Computed values

At the PBEsol level, Rb2NaP (P63/mmc) (+0.75% biaxial strain in the (0001) plane) shows an energy relative to the unstrained cell of 0.327 meV/atom and a mean in-plane stress, positive in tension of 0.256 GPa.
According to r2SCAN, Pt3Ir2Co5 (P3m1, no. 156) (ε_biax = +0.75% in the (0001) plane) (remark: doubtful) has an energy relative to the unstrained cell of 2.120 meV/atom.
According to PET-OMAD-S (machine-learned potential), rhombohedral LaAlO3 (ε_[0001] = +0.8%, uniaxial) has an energy relative to the unstrained cell of 0.922 meV/atom and a uniaxial stress, positive in tension of 3.165 GPa.
At the PET-OMat-S (machine-learned potential) level, Rb2HgF6 (Fm-3m) (+1.6% uniaxial strain along [001], other dimensions held) shows an energy relative to the unstrained cell of 0.332 meV/atom and a uniaxial stress, positive in tension of 0.330 GPa.
At the PBEsol level, Ba2MgUO6 (Fm-3m) (+1% biaxial strain in the (111) plane) shows an energy relative to the unstrained cell of 2.078 meV/atom and a mean in-plane stress, positive in tension of 2.151 GPa.
At the r2SCAN level, InGaSTe2 (Cc, no. 9) (ε_biax = -0.5% in the (001) plane) shows an energy relative to the unstrained cell of 0.268 meV/atom and a mean in-plane stress, positive in tension of -0.274 GPa.
At the SevenNet-0 (machine-learned potential) level, Cs4RbCuO2Te (P4/mmm, no. 123) (applied [110]–[001] shear of +2.25%) shows an energy relative to the unstrained cell of 0.168 meV/atom and a shear stress of 0.079 GPa.
At the GFN1-xTB (tight binding) level, Al6P5As (C222, no. 21) (ε_[010] = +1.6%, uniaxial) shows an energy relative to the unstrained cell of 1.127 meV/atom and a uniaxial stress, positive in tension of 1.068 GPa.
According to rev-vdW-DF2, TiPt2S3Se3 (P3m1, no. 156) (ε_biax = -1.6% in the (0001) plane) has an energy relative to the unstrained cell of 4.923 meV/atom and a mean in-plane stress, positive in tension of -2.366 GPa.
At the MACE-MPA-0 (machine-learned potential) level, Ta2MnPd9 (I4/mmm, no. 139) (ε_[100] = -2.4%, uniaxial) (remark: not the ground state) shows an energy relative to the unstrained cell of 8.028 meV/atom and a uniaxial stress, positive in tension of -7.221 GPa.
At the MACE-MPA-0 (machine-learned potential) level, Al6C3N2 (R-3m, no. 166) (ε_[1-100] = -1%, uniaxial) shows an energy relative to the unstrained cell of 0.977 meV/atom and a uniaxial stress, positive in tension of -2.714 GPa.
According to rVV10, Sb4S3SeTe2 (R3m, no. 160) (applied [11-20]–[1-100] shear of +1.8%) has an energy relative to the unstrained cell of 0.732 meV/atom and a shear stress of 0.460 GPa.
According to r2SCAN+SOC, Cs3Ag2Cl2Br3 (I4/mmm, no. 139) (ε_[110] = -2%, uniaxial) has an energy relative to the unstrained cell of 1.660 meV/atom and a uniaxial stress, positive in tension of -0.732 GPa.
At the r2SCAN level, KLaSn2O6 (P4/mmm, no. 123) (ε_[100] = -1.2%, uniaxial) shows an energy relative to the unstrained cell of 1.831 meV/atom and a uniaxial stress, positive in tension of -3.371 GPa.
At the rVV10 level, Bi2OS2 (P4/nmm) (+1% biaxial strain in the (001) plane) shows an energy relative to the unstrained cell of 2.289 meV/atom and a mean in-plane stress, positive in tension of 1.590 GPa.
According to Stillinger-Weber (force field), Cd2HgSe3 (Cc, no. 9) (ε_biax = +1.5% in the (001) plane) has an energy relative to the unstrained cell of 3.991 meV/atom and a mean in-plane stress, positive in tension of 1.508 GPa.